Computed values

Calculations on orthorhombic Ti6PtGa5 (Immm, #71) with r2SCAN meta-GGA yield a log moment slope with log volume of 2.91 and a hydrostatic bulk modulus of 133 GPa.
Calculations on tetragonal TiFe4Al8 (I4/mmm, #139) with r2SCAN meta-GGA yield a log moment slope with log volume of 1.84 and a hydrostatic bulk modulus of 125 GPa.